First-principles data

| formula | space group | functional | remark | result |
|---|---|---|---|---|
| RuFeCoGa | F-43m, no. 216 | PBEsol+SOC | - | total spin moment 4.34 μB per formula unit |
| L21 Ni2NbGa | - | r²SCAN | - | total magnetic moment 0.00 μB per formula unit |
| Pb2Ti5O12 | P21/m, no. 11 | r2SCAN+U+rVV10 | - | total spin moment 0.00 μB per formula unit |
| CoZr4(AsO4)6 | P-1, no. 2 | r2SCAN+U | the magnetic order is undecided | total magnetic moment per formula unit 3.00 μB |
| TiCo | Pm-3m, no. 221 | TPSS | not the ground state; doubtful | total magnetic moment 0.89 μB per formula unit |
| Mn2FePtNi2 | P3m1, no. 156 | LDA+SOC | another spin order may be lower | total spin moment per formula unit 10.78 μB |
| LaCuTa2O7Cl | P4/mmm, no. 123 | HSE | other calculations of this phase find no net moment | net magnetic moment 1.00 μB/formula unit |
| Tl2AgCuBr5 | Cmc21, no. 36 | r2SCAN+U+rVV10 | - | total magnetic moment per formula unit 0.44 μB |
| TaZn3 | Pm-3m, no. 221 | r²SCAN | - | total spin moment 0.00 μB per formula unit |
| Rb2MnHgF6 | Fm-3m, no. 225 | r²SCAN | other calculations of this phase find no net moment | total spin moment 3.0 μB/formula unit |
| VRuCoGa | F-43m | r²SCAN | other calculations of this phase find no net moment | total magnetic moment 1.01 μB per formula unit |
| spodumene (LiAlSi2O6) | - | r²SCAN | - | total magnetic moment per formula unit 0.00 μB |
| LiHfCuP2 | P3m1 | DFT-LDA | - | net magnetic moment 0.00 μB per formula unit |
| double perovskite Ba2CdTeO6 | - | r2SCAN+rVV10 | - | net magnetic moment 0.00 μB per formula unit |
| Mg8MoCd7GaSn15As32 | P1 | r2SCAN+rVV10 | the magnetic order is undecided | net magnetic moment per formula unit 1.00 μB |
| LiCrF4 | Cmmm, no. 65 | HSE | - | net magnetic moment per formula unit 3.0 μB |
| TiIr3B | Pm-3m, no. 221 | r²SCAN | the magnetic order is undecided | net moment 0.00 μB/formula unit |
| Ag5Zn4In | P4/mmm, no. 123 | r²SCAN | - | magnetic moment 0.00 μB per formula unit |
| CrPt8Ga2 | C2/m, no. 12 | r²SCAN | - | net magnetic moment 0.00 μB/formula unit |
| B2 ruthenium monoaluminide | - | vdW-DF-cx | - | total spin moment 0.00 μB/formula unit |
| UPdIn | P-62m | DFT-LDA | other calculations of this phase find no net moment | net magnetic moment per formula unit 2.20 μB |
| ScCoSn | P63mc | r²SCAN | - | total spin moment per formula unit 0.00 μB |
| Gd3Ni8Al | P63/mmc, no. 194 | PBE+U | - | magnetic moment 21.1 μB/formula unit |
| beryllium difluoride | P-1, no. 2 | r2SCAN+rVV10 | - | total spin moment per formula unit 0.00 μB |